Crystal  Space group  System  Method  Volume [A^3/atom]
TaAsO5  P4/nmm  -3.6% uniaxial strain along [110]  r2SCAN meta-GGA  12.6